{"compound": "F4Pb", "space_group": "P-1", "method": "PBE", "total spin moment [μB per formula unit]": 0.00}
{"compound": "Co8Rh3", "space_group": "C2/m", "method": "r²SCAN", "remark": "another spin order may be lower", "magnetic moment [μB/formula unit]": 18.13}
{"compound": "matlockite-type SrClF", "space_group": "P4/nmm", "method": "r²SCAN+rVV10", "net moment [μB/formula unit]": 0.00}
{"compound": "HgNTi2", "space_group": "P63/mmc", "method": "r²SCAN", "net magnetisation [μB per formula unit]": 0.00}